Simulation summary

Compound & Symmetry & Functional & Result \\
\hline
GaIn$_{3}$Ca$_{2}$ & P3m1 & r2SCAN meta-GGA & unit cell volume 153.5 Å³; number of formula units Z 1 \\
SiMo$_{4}$Ge$_{7}$ & Pm & DFT (PBE) & unit cell volume 190.3 Å³; number of formula units Z 1 \\
VGaS$_{2}$Se$_{2}$ & Pm & PBE+D3(BJ) & conventional cell volume (6 atoms) 116.7 Å³ \\
calcite-type indium(III) borate & R$\bar{3}$c & r2SCAN meta-GGA & unit cell volume (hexagonal axes) 314.7 Å³; number of formula units Z 6 \\